Formula & Symmetry & System & Method & Remark & Result \\
\hline
Ir4Sn3Ge & Pm & - & r²SCAN & - & electrons per atom (filled shells, Ir 5d) 8.2; band centre from the Fermi level (filled shells, Ir 5d) -2.69 eV; electrons per atom (filled shells, Sn 5s) 1.4; band centre from the Fermi level (filled shells, Sn 5s) -7.98 eV; electrons per atom (filled shells, Sn 5p) 2.5; band centre from the Fermi level (filled shells, Sn 5p) -3.85 eV \\
Sr$_2$MnTiO$_5$ & Ima2, No. 46 & - & r²SCAN & - & Curie Weiss temperature -284 K \\
Al6Ge5 & R-3c & - & r²SCAN & - & bulk over shear modulus 1.48; longitudinal sound speed 5.97 km/s; transverse sound speed 3.56 km/s; mean sound speed 3.95 km/s; Debye temperature 432 K; minimum lattice thermal conductivity 0.99 W/(m K) \\
InAl$_2$N$_3$ & P6$_3$mc, No. 186 & - & G0W0 with the Wannier-Mott model (from r2SCAN) & with the binding by the Wannier-Mott model & computed optical gap by G0W0 and the Bethe-Salpeter equation 2.69 eV \\
LaAg$_4$Ga$_2$ & Cmmm, No. 65 & (041) surface plane & r²SCAN & - & work function 3.88 eV \\
film of cubic RuAl(100) on hexagonal BN(0001) & - & - & r2SCAN+rVV10 with HSE06 band edges & this method failed a lab check: a barrier's change between two metals on one substrate & electron barrier 2.76 eV; hole barrier 2.76 eV \\
Ta(110) on TiAl-ended Ti3AlN(001) (antiperovskite structure) & - & - & r2SCAN+rVV10 & - & work of separation 3.58 J/m²; work of adhesion (at most twice the metal's surface energy) 3.58 J/m²; contact angle 75 degrees; spacing 2.35 Å \\
Y2Ni2Al & Immm & - & r²SCAN & - & plasma frequency 3.85 eV; rms Fermi velocity 4.34 ×10⁵ m/s; resistivity times mean free path 15.3 ×10⁻¹⁶ Ω m²; lowest plasma frequency 2.69 eV; highest plasma frequency 4.87 eV; resistivity times mean free path along best axis 11.0 ×10⁻¹⁶ Ω m² \\
Cs2KGaSb2 & Ibam & - & r2SCAN+rVV10 & - & energy above hull 1 meV/atom; cohesive energy 2.43 eV/atom; density 4.27 g/cm³; formation energy with spin-orbit coupling -0.585 eV/atom \\
ferroelectric LiTaO$_3$ & R3c, No. 161 & W$_{Li}$ center & HSE06 & - & zero phonon line (hole capture at charge +4) 3.01 eV; relaxation energy (hole capture at charge +4) 1.24 eV; mean phonon energy (hole capture at charge +4) 76 meV; lower bound on the Huang Rhys factor (hole capture at charge +4) 16.2; classical barrier to nonradiative capture (hole capture at charge +4) 0.63 eV; emission peak if radiative (hole capture at charge +4) 1.77 eV \\
orthorhombic SrRuO$_3$(010) on a cubic PrHg(100) substrate & - & - & r2SCAN+rVV10 & - & work of separation 5.49 J/m²; shortest distance across 2.28 Å; contact potential 1.56 eV \\
glassy 82.6HfO$_2$–8.7Al$_2$O$_3$–8.7TiO$_2$ (mol%) & - & - & r2SCAN+rVV10 & a learned potential made the glass & density 8.27 g/cm³ \\
junction between β-Al$_{1.25}$Ga$_{0.75}$O$_3$ and β-Al$_{0.75}$Ga$_{1.25}$O$_3$, strained to β-Al$_{0.75}$Ga$_{1.25}$O$_3$ (−201) & - & - & a dielectric-dependent hybrid + SOC & - & electron barrier from the first layer into the second -0.477 eV; computed first layer's gap 6.578 eV; computed second layer's gap 5.946 eV \\
stannite Cu$_2$HgSnS$_4$ & - & Li$_{Hg}$ center & r2SCAN with HSE06 band edges & - & transition level above valence band (0/-1) 0.03 eV; transition level below conduction band (0/-1) 0.66 eV \\
ordered Ba$_{0.5}$Sr$_{0.5}$Sb & P-62m, No. 189 & - & r2SCAN+rVV10 shifted to the HSE06 gap & - & refractive index at long wavelengths 2.94; electronic permittivity 8.61; refractive index at 589 nm 4.16; birefringence at long wavelengths 0.918; birefringence at 589 nm 3.009; onset of direct absorption at 1 per μm 1.60 eV \\
anatase TiO$_2$ & - & N$_{O}$–H$_{i}$ complex & r²SCAN & the host may rearrange around N_O–H_i(+8); N_O–H_i(+8) may not be converged; N_O–H_i(+6) may not be converged & transition level above valence band (+8/+6) 0.58 eV \\